Calculated properties

With DFT (r2SCAN), we obtain for Mn7Pd9 [I4/mmm, no. 139] a unit cell volume (32 atoms) of 473.0 Å³ and a volume per atom of 14.78 Å³.
With hybrid DFT (HSE06), we obtain for GaN3 [C2/c, no. 15] a unit cell volume of 278.1 Å³ and a number of formula units Z of 4.
With PET-OMAD-S (machine-learned potential), we obtain for Ti2ZnRh5 [I4/mmm, no. 139] a unit cell volume (Z = 2) of 218.5 Å³ and a volume per atom of 13.66 Å³.
With PET-OMat-S+D3(BJ) (machine-learned potential), we obtain for HfZr4O10 [I4/m] a cell volume of 327.8 Å³ and a number of atoms in the cell of 30.
With DFT-PBEsol, we obtain for Mo2CrWMn2Al2 [P-4m2, no. 115] a volume of the unit cell (8 atoms) of 107.7 Å³.
With DFT (r2SCAN), we obtain for CdN6 [C2] a volume of the unit cell (28 atoms) of 400.9 Å³ and a volume per atom of 14.32 Å³.
With hybrid DFT (HSE06), we obtain for AlGa4N3As2 [P1, no. 1] a unit cell volume (Z = 1) of 148.9 Å³.
With MACE-MPA-0+D3(BJ) (machine-learned potential), we obtain for vanadyl arsenate [P-1, no. 2] (remark: doubtful: it relaxed to a cell whose proportions differ from the given one's by over 8%) a volume of the conventional unit cell of 224.0 Å³ and a number of formula units Z of 2.
With DFT (r2SCAN), we obtain for TiGeSi [Cmmm] a volume of the conventional unit cell of 181.1 Å³ and a number of atoms in the cell of 12.
Calculations on HfHgCu4 [F-43m, no. 216] with MACE-MPA-0 (machine-learned potential) yield a unit cell volume (24 atoms) of 346.6 Å³ and a volume per atom of 14.44 Å³.
With DFT (LDA), we obtain for ScCu2AlO4 [P-3m1] a volume of the unit cell (8 atoms) of 87.61 Å³.
Calculations on ZrNbCu2Sn4 [Cm] with DFT-PBEsol yield a unit-cell volume of 905.8 Å³ and a number of atoms in the cell of 48.